1. tetragonal MnNi₆In (P4/mmm, No. 123): GGA-PBEsol conventional cell volume (8 atoms) 92.86 Å³
2. L10 NiPt (P4/mmm, No. 123): r2SCAN+rVV10 conventional cell volume (Z = 1) 25.92 Å³, volume per atom 12.96 Å³
3. orthorhombic Nd₂Ti₃O₈Cl₂ (Pbcn, No. 60): r²SCAN conventional cell volume 864.0 Å³, number of formula units Z 4
4. Fe12As5 (R32): r²SCAN conventional cell volume (hexagonal axes, Z = 3) 663.5 Å³, volume per atom 13.01 Å³
5. orthorhombic PbGeSiN₄ (Imma, No. 74): GGA-PBEsol conventional cell volume (Z = 4) 309.8 Å³
6. orthorhombic BeCu₂GeSe₄ (Ama2, No. 40): GGA-PBEsol conventional cell volume (32 atoms) 649.8 Å³
7. monoclinic Ti₂Ta₂C₃ (C2/m, No. 12): HSE conventional cell volume (14 atoms) 166.6 Å³, volume per atom 11.90 Å³
8. monoclinic Li₂CO₃·H₂O (P2₁/c, No. 14): HSE06+D3 conventional cell volume 299.2 Å³, number of atoms in the cell 36
9. rhombohedral In₂Ga₂AlAs₅ (R3m, No. 160): BEEF-vdW conventional cell volume (hexagonal axes, 30 atoms) 793.3 Å³
10. tetragonal Tl₃GeF₇ (P4/mbm, No. 127): GGA-PBEsol conventional cell volume 373.0 Å³, number of atoms in the cell 22
11. hexagonal WS₂ (P6₃/mmc, No. 194): SevenNet-0+D3(BJ) (machine-learned potential) conventional cell volume 104.2 Å³, number of formula units Z 2
12. rhombohedral Ir₃Pt₂B (R3m, No. 160): r²SCAN conventional cell volume (hexagonal axes, 18 atoms) 241.6 Å³
13. tetragonal Cu₁₆Zn₈SnGe₇S₃₂ (P4̄2m, No. 111): r2SCANh conventional cell volume (64 atoms) 1196 Å³
14. monoclinic Rb₂Co₄O₇ (C2/m, No. 12): PBE+U conventional cell volume (26 atoms) 311.7 Å³, volume per atom 11.99 Å³
15. orthorhombic Ba₂Sn₅Ge (Amm2, No. 38): DFT-LDA conventional cell volume 457.1 Å³, number of formula units Z 2
16. W3Se5Te (Cm): r2SCAN+D3(BJ) conventional cell volume (18 atoms) 386.9 Å³, volume per atom 21.50 Å³
17. SrPdNpSe3 (P21/m): r2SCAN+rVV10 conventional cell volume (12 atoms) 310.0 Å³, volume per atom 25.83 Å³
18. 4H-Cu: PET-MAD-S 1.6 (machine-learned potential) conventional cell volume 45.81 Å³, number of atoms in the cell 4, volume per atom 11.45 Å³
19. cubic ZnBe₃Se₄ (P4̄3m, No. 215): r²SCAN conventional cell volume 148.6 Å³, number of formula units Z 1
20. ErHg3 (P63/mmc): r²SCAN conventional cell volume 182.5 Å³, number of formula units Z 2
21. trigonal Mg₃ZrCo₈ (P3m1, No. 156): r²SCAN conventional cell volume 160.6 Å³, number of formula units Z 1
22. cubic BiMg₂O₄ (Fd3̄m, No. 227): r²SCAN conventional cell volume (56 atoms) 688.2 Å³, volume per atom 12.29 Å³
23. cubic SrMg (Pm3̄m, No. 221): r2SCAN+D3(BJ)+SOC conventional cell volume 72.17 Å³, number of atoms in the cell 2
24. orthorhombic CdIn₂S₄ (Ama2, No. 40): PET-OMat-S (machine-learned potential) conventional cell volume 760.4 Å³, number of formula units Z 4, volume per atom 27.16 Å³
25. cubic Pd₂InSb (Fm3̄m, No. 225): HSE conventional cell volume (Z = 4) 294.1 Å³, volume per atom 18.38 Å³
26. monoclinic KH₂PO₃Te (Cm, No. 8): GGA-PBEsol conventional cell volume 260.1 Å³, number of formula units Z 2, volume per atom 16.26 Å³
27. cubic HoOH (F4̄3m, No. 216): SOGGA11 (remark: doubtful: the cell isn't fully relaxed) conventional cell volume (12 atoms) 147.0 Å³
28. rhombohedral ZrNbCF (R3m, No. 160): r²SCAN conventional cell volume (hexagonal axes) 200.6 Å³, number of atoms in the cell 12
29. monoclinic CaMgLuWO₆ (Cm, No. 8): r2SCAN+D3(BJ) conventional cell volume 241.5 Å³, number of atoms in the cell 20, volume per atom 12.07 Å³
30. monoclinic NbVNi₆ (C2/m, No. 12): MACE-MPA-0 (machine-learned potential) conventional cell volume 191.9 Å³, number of formula units Z 2
31. Zr3GeO8 (I-42m): GGA-PBE conventional cell volume 268.1 Å³, number of atoms in the cell 24
32. rhombohedral Pb₃ZnS₂Se₂ (R3m, No. 160): GGA-PBEsol conventional cell volume (hexagonal axes, 24 atoms) 584.0 Å³, volume per atom 24.33 Å³